Simulation summary

C18H28Cl4N4O10S2Zn(1-10) [P-1], H (out of CHS) termination above H (out of CH), H, C (out of CH), CH (out of COH), a half-occupied layer of H, N, H (out of CH), Cl, C (out of CH), a half-occupied layer of H, O (out of COH), H, Cl, O, H (out of CH), H, CH2, C (out of CH), CH, H, CS (out of CHS) and C2O2
functional: r2SCAN+rVV10
out-of-plane displacement of outer hydrogen atoms (positive away from the slab centre): -0.08 Å

amorphous Si66B25Li9 oxide
functional: r2SCAN+rVV10
remark: a learned potential made the glass; the cells have voids
electronic contribution to the dielectric constant: 2.18
static relative permittivity: 4.21

Bi1 F6 Sb1 [Amm2]
functional: PET-MAD-S 1.6 (machine-learned potential)
ΔH_f: -2.50 eV atom⁻¹

Al1 Na1 O4 Si1 [C2]
functional: revTPSS
remark: doubtful
directionally averaged hole effective mass (harmonic mean): 7.783 mₑ

Ce3 Cu1 S7 Si1 [P6_3]
functional: HSE06
calculated smallest direct band-gap energy E_g,dir: 2.79 eV

Rb2 S7 Sr1 U2 [I4/mmm]
functional: r2SCAN+rVV10 shifted to the HSE06 gap
long-wavelength refractive index: 2.45
optical permittivity ε_opt: 5.99
index of refraction at 589 nm: 2.92
double refraction at long wavelengths: 0.080
589 nm birefringence: 0.046
direct absorption onset at α = 1 μm⁻¹: 2.17 eV

Ba4Bi2O [I4/mmm], (001) surface, ending in Ba over Bi
functional: r2SCAN+rVV10
specific surface energy: 0.40 J m-2

Ge1 Nb1 Ti1 [I4/mmm]
functional: HSEsol
remark: doubtful: it includes the strain energy of another functional's geometry
energy per atom referenced to the P-62m structure: 70.77 meV per atom

Mo1 Nb1 Pt6 [P4/mmm], (001) in-plane biaxial strain of -1.5%, no out-of-plane cell relaxation
functional: PBEsol+DMFT
highest long-lived on-site d-electron moment in the paramagnetic (PM) phase: 1.084 μ_B
maximum short-time (τ = 0) d-shell moment: 2.076 μ_B
quasiparticle mass renormalization: 1.429

F3 I1 O1 [P2_12_12_1], conduction electrons
functional: r2SCAN + spin-orbit coupling
thermoelectric power (TEP) at 900 K with doping of 1e+18 per cubic centimetre: -628 uV/K
thermoelectric power (TEP) at 900 K with doping of 1e+19 per cubic centimetre: -430 uV/K
thermoelectric power (TEP) at 900 K with doping of 1e+20 per cubic centimetre: -239 uV/K
thermoelectric power (TEP) at 900 K with doping of 1e+21 per cubic centimetre: -86 uV/K

Al1 Nb1 Pt1 [F-43m]
functional: r2SCAN
theoretical density: 9.482 g/cm3
average distance from each atom to its closest neighbor: 2.616 Å
cell parameter a: 6.043 Å
average Nb-site bond length (4 nearest neighbors): 2.616 Å

LuGeS [P4/nmm]
functional: MACE-MPA-0 (machine-learned potential)
lowest zone-center optical phonon frequency (negative if imaginary): 67.58 cm⁻¹

Al2 Mg1 O6 Sn1 [P-3m1]
functional: rVV10
lowest zone-center optical phonon frequency (negative if imaginary): 58.21 cm⁻¹

Ba2 O8 Sn3 [C2/m]
functional: r2SCAN
mean atomic volume: 16.2 Å³/atom

S6 Sn1 Ta3 [P6_3/mcm]
functional: PBEsol + spin-orbit coupling
ħω_max: 47 meV

O4 Ru1 Sb1 [P2_1/c]
functional: r2SCAN
main component V_zz of the EFG tensor at Ru: -12.9 ×10²¹ V/m²
η_Q(Ru): 0.51
size of the Ru NMR quadrupolar coupling C_Q: 143 MHz
highest NQR transition frequency for Ru: 41.0 MHz
main component V_zz of the EFG tensor at Sb: -8.20 ×10²¹ V/m²
η_Q(Sb): 0.18